DFT results

## CdZn₇Se₈ in F4̄3m, #216, Cd 3d5/2 core level
HSE06 results
core-level binding energy referenced to the VBM: 401.63 eV

## B3 BeS, S 2p3/2 core level
HSE06 results
core-level binding energy referenced to the VBM: 160.42 eV

## α′-Ga₂S₃ in Cc, #9, S 2p core level, reference: 2H-TaS2, in space group 194
r2SCAN results
core-level binding energy referenced to the VBM: 161.34 eV
core-level ΔE_b: 0.53 eV
core-level binding energy shift due to initial-state effects: -0.21 eV
relaxation contribution to the binding energy shift: 0.75 eV

## NbVO₄ in I4₁md, #109, O 1s core level, reference: IrO2, in space group 136
r2SCAN results
core-level binding energy referenced to the VBM: 529.82 eV
core-level ΔE_b: -0.18 eV
core-level binding energy shift due to initial-state effects: -1.12 eV
relaxation contribution to the binding energy shift: 0.94 eV

## hexagonal Ge2Sb2Te5 in P-3m1, Sb 3d5/2 core level
HSE06 results
core-level binding energy referenced to the VBM: 526.18 eV

## 2H-SrNiO₃, O 1s core level
HSE06 results
core-level binding energy referenced to the VBM: 526.44 eV

## TiSn₃O₈ in Immm, #71, O 1s core level, reference: IrO2, in space group 136
r2SCAN results
core-level binding energy referenced to the VBM: 528.40 eV
core-level ΔE_b: -1.60 eV
core-level binding energy shift due to initial-state effects: -3.08 eV
relaxation contribution to the binding energy shift: 1.48 eV

## HfTi3O8 in P-1, Ti 2p3/2 core level
HSE06 results
core-level binding energy referenced to the VBM: 455.48 eV

## Ag2O3 in Fdd2, O 1s core level, reference: IrO2, in space group 136
r2SCAN results
core-level binding energy referenced to the VBM: 527.94 eV
core-level ΔE_b: -2.06 eV
core-level binding energy shift due to initial-state effects: -1.89 eV
relaxation contribution to the binding energy shift: -0.16 eV

## Sr₃ScRhO₆ in R3̄c, #167, Sc 2p3/2 core level
HSE06 results
core-level binding energy referenced to the VBM: 398.62 eV

## K₂TiO₃ in Cmcm, #63, Ti 2p3/2 core level
HSE06 results
core-level binding energy referenced to the VBM: 454.52 eV

## InAl₃N₄ in Cm, #8, Al 2p core level, reference: aluminium, in space group 225
r2SCAN results
core-level binding energy referenced to the VBM: 71.94 eV
core-level ΔE_b: -0.76 eV
core-level binding energy shift due to initial-state effects: -2.51 eV
relaxation contribution to the binding energy shift: 1.74 eV

## stibioclaudetite (SbAsO₃), As 3d core level, reference: arsenic, in space group 166
r2SCAN results
core-level binding energy referenced to the VBM: 41.86 eV
core-level ΔE_b: 0.16 eV
core-level binding energy shift due to initial-state effects: -1.40 eV
relaxation contribution to the binding energy shift: 1.57 eV

## Ba₄Zr₃TiO₁₂ in I4mm, #107, Zr 3d5/2 core level
HSE06 results
core-level binding energy referenced to the VBM: 177.69 eV

## Ba₃SrTi₄O₁₂ in I4mm, #107, O 1s core level, reference: IrO2, in space group 136
r2SCAN results
core-level binding energy referenced to the VBM: 527.76 eV
core-level ΔE_b: -2.24 eV
core-level binding energy shift due to initial-state effects: -3.33 eV
relaxation contribution to the binding energy shift: 1.10 eV

## NbRuSb half-Heusler, Nb 3d5/2 core level
HSE06 results
core-level binding energy referenced to the VBM: 202.09 eV

## BaMn₂(P₂O₇)₂ in P1̄, #2, O 1s core level
HSE06 results
core-level binding energy referenced to the VBM: 528.29 eV

## BaCa₂MgSi₂O₈ in P3̄, #147, Mg 2p3/2 core level
HSE06 results
core-level binding energy referenced to the VBM: 47.01 eV

## In₂TeS₂ in I4₁md, #109, S 2p core level, reference: 2H-TaS2, in space group 194
r2SCAN results
core-level binding energy referenced to the VBM: 160.90 eV
core-level ΔE_b: 0.09 eV
core-level binding energy shift due to initial-state effects: -0.40 eV
relaxation contribution to the binding energy shift: 0.50 eV

## ZnBe2Se3 in Cc, Zn 2p core level, reference: zinc, in space group 194
r2SCAN results
core-level binding energy referenced to the VBM: 1021.17 eV
core-level ΔE_b: -0.63 eV
core-level binding energy shift due to initial-state effects: -1.78 eV
relaxation contribution to the binding energy shift: 1.15 eV

## LiNbO3-type ZnTiO₃ in R3c, #161, Ti 2p core level, reference: titanium, in space group 194
r2SCAN results
core-level binding energy referenced to the VBM: 455.31 eV
core-level ΔE_b: 1.51 eV
core-level binding energy shift due to initial-state effects: -0.21 eV
relaxation contribution to the binding energy shift: 1.72 eV

## InGaO₃ in R3̄, #148, Ga 2p core level, reference: gallium, in space group 64
r2SCAN results
core-level binding energy referenced to the VBM: 1115.00 eV
core-level ΔE_b: -1.40 eV
core-level binding energy shift due to initial-state effects: -3.49 eV
relaxation contribution to the binding energy shift: 2.09 eV

## cubic perovskite CaTiO₃, Ca 2p3/2 core level
HSE06 results
core-level binding energy referenced to the VBM: 344.38 eV

## Ca2TiSiO6 in Fm-3m, Ti 2p3/2 core level
HSE06 results
core-level binding energy referenced to the VBM: 456.02 eV